Q: What does r²SCAN give for VW2Al8 [C2/m]?
A: The elastic stiffness C11 is 291 GPa, the elastic stiffness C12 is 91.9 GPa, the elastic stiffness C13 is 40.4 GPa, the elastic stiffness C22 is 251 GPa, the elastic stiffness C23 is 125 GPa and the elastic stiffness C33 is 240 GPa.